Simulation summary

According to BLYP, NiRh2Ga3 [P4/mmm] has a unit cell volume (6 atoms) of 86.86 Å³ and a volume per atom of 14.48 Å³.
According to r2SCAN meta-GGA, Co3Hf3GeSi2 [P-6, no. 174] has a unit cell volume (Z = 1) of 129.4 Å³.
At the r2SCAN meta-GGA level, epsilon carbide (Fe3C) shows a conventional cell volume of 81.36 Å³, a number of formula units Z of 2 and a volume per atom of 10.17 Å³.
At the r2SCAN meta-GGA level, SrLa4Mg [P4/mmm] shows a volume of the conventional unit cell (6 atoms) of 228.5 Å³.
According to r2SCAN+rVV10, C19H12F4I2O2S [P-1, no. 2] has a unit cell volume (Z = 2) of 965.6 Å³ and a volume per atom of 12.07 Å³.
According to r2SCANh, VO2F [P1, no. 1] has a unit cell volume of 268.3 Å³, a number of atoms in the cell of 24 and a volume per atom of 11.18 Å³.
According to r2SCAN meta-GGA, SrBa2O3 [Immm, no. 71] has a volume of the unit cell of 238.7 Å³ and a number of atoms in the cell of 12.
According to PET-OMAD-S (machine-learned potential), AlGaTi [I4_1md, no. 109] has a cell volume V of 366.3 Å³ and a number of atoms in the cell of 24.
At the HSE06 hybrid DFT level, AlPdTe4 [P-1, no. 2] (remark: doubtful: this method may have relaxed the cell to another structure than the given one) shows a cell volume (Z = 1) of 155.6 Å³.
At the r2SCAN meta-GGA level, Zr2AgSi [P-1] shows a unit-cell volume of 1515 Å³ and a number of formula units Z of 20.
According to rigid-ion Morse (force field), Ti3ZrSi4O16 [C2, no. 5] (remark: doubtful: it relaxed to a cell whose proportions differ from the given one's by over 8%) has a unit-cell volume of 498.2 Å³ and a number of atoms in the cell of 48.
At the r2SCAN+rVV10 level, FeSi-type CoSi shows a cell volume V (Z = 4) of 83.76 Å³.
According to DFT (PBE), AlIn3N2P2 [P3m1, no. 156] has a cell volume of 157.4 Å³ and a number of formula units Z of 1.
According to Stillinger-Weber (force field), ordered HgS0.25Te0.75 [P-4m2, no. 115] has a unit cell volume (8 atoms) of 250.7 Å³ and a volume per atom of 31.34 Å³.
According to DFT (PBEsol), CuNiZn2Si [P2/m] has a conventional cell volume (10 atoms) of 131.5 Å³.
According to HISS+SOC, InPdRuMg [F-43m, no. 216] has a unit-cell volume (Z = 4) of 252.2 Å³.
At the PET-OMAD-S (machine-learned potential) level, LaRbO2 [R-3m, no. 166] shows a unit cell volume (hexagonal axes, 12 atoms) of 230.5 Å³ and a volume per atom of 19.21 Å³.
According to r2SCAN meta-GGA, NaAgSe [P4/nmm] has a unit cell volume of 139.8 Å³ and a number of atoms in the cell of 6.
At the HSE06 hybrid DFT level, Pt3Hf2Cd2 [Cm, no. 8] shows a unit cell volume of 267.2 Å³, a number of atoms in the cell of 14 and a volume per atom of 19.09 Å³.
At the optB86b-vdW level, Te3I2 [C2/m] shows a unit cell volume (10 atoms) of 385.3 Å³.
At the PBE+D3 level, Cd2MgSe3 [I-4m2, no. 119] shows a unit cell volume of 337.8 Å³ and a number of formula units Z of 2.
According to r2SCAN+U, Ir2FeNaO8 [P2/c, no. 13] has a unit cell volume of 277.4 Å³ and a number of atoms in the cell of 24.
At the r2SCAN meta-GGA level, MgSbSe2I [C2/m] shows a conventional cell volume of 565.7 Å³ and a number of formula units Z of 4.
According to r2SCAN+rVV10, In4Au8Zr5Hf3 [Amm2, no. 38] has a unit cell volume of 797.1 Å³ and a number of formula units Z of 2.
According to DFT-LDA, InB3N4 [P-6m2, no. 187] has a volume of the unit cell (Z = 1) of 92.17 Å³.
According to r2SCAN meta-GGA, Cs2Li4Te2Se [I4/mmm] has a cell volume V of 526.7 Å³ and a number of formula units Z of 2.
According to PET-OMat-S (machine-learned potential), AlLiS2 [R-3m, no. 166] has a unit-cell volume (hexagonal axes) of 192.2 Å³, a number of atoms in the cell of 12 and a volume per atom of 16.02 Å³.
According to DFT (PBEsol), Ti4AuZn [P4/mmm] has a volume of the conventional unit cell (6 atoms) of 96.63 Å³.
At the r2SCAN+rVV10 level, ZrSc8N6 [R-3, no. 148] shows a unit cell volume (hexagonal axes) of 635.4 Å³ and a number of atoms in the cell of 45.
According to HISS, Ti3O4 [I4/mmm, no. 139] has a conventional cell volume of 135.5 Å³ and a number of atoms in the cell of 14.
At the r2SCAN meta-GGA level, ZnSc2Y [Immm, no. 71] shows a volume of the conventional unit cell of 190.2 Å³ and a number of formula units Z of 2.
At the r2SCAN meta-GGA level, ZrAu2Al [Fm-3m] shows a cell volume (Z = 4) of 288.6 Å³ and a volume per atom of 18.04 Å³.